Simulation summary

Q: What does HSE12s give for Ag4Pt4Bi (space group I4/mmm)?
A: The calculated band gap is 0.00 eV.

Task: estimate the HISS result for the (10-10) surface plane of LaRuIn (space group P-62m) (12.9-Å-thick slab).
Answer: calculated band gap 0.00 eV

Q: What does r²SCAN give for FeIr (space group Pnma)?
A: The calculated band gap is 0.00 eV.

Q: What does r²SCAN give for Rb2InAt6O18 (space group R-3)?
A: The calculated band gap is 0.00 eV.

Task: estimate the HSE result for NaHS (space group I4/m).
Answer: calculated band gap 3.93 eV

Task: estimate the PBEsol+DMFT result for ScLaNi4 (space group F-43m).
Answer: calculated band gap 0.00 eV

Task: estimate the HSE result for Na4PrEr3S8 (space group R-3m) (remark: 4f levels left out).
Answer: calculated band gap 3.16 eV

Q: What does r²SCAN give for ZrZn3 (space group Pm-3m) (without spin polarization)?
A: The calculated band gap is 0.00 eV.

Q: What does r²SCAN give for CsPaO3 (space group C2/m)?
A: The calculated band gap is 3.44 eV.

Task: estimate the r2SCAN+D3(BJ)-ATM result for LiSbF6 (space group Fm-3m).
Answer: calculated band gap 6.12 eV

Task: estimate the r²SCAN result for TlCaRhF6 (space group Imma).
Answer: calculated band gap 1.68 eV

Task: estimate the r²SCAN result for Pr3EuAl4O12 (space group C2) (remark: 4f levels left out).
Answer: calculated band gap 0.31 eV